DFT results

## Ca2CuO3 [Immm]
Boltzmann equation in r2SCAN+U results
relative contribution of phonon coherences to the lattice thermal conductivity at 300 K (BTE, r2SCAN+U): 3.74 %
r2SCAN+U average phonon linewidth-to-frequency ratio at 300 K: 2.1 %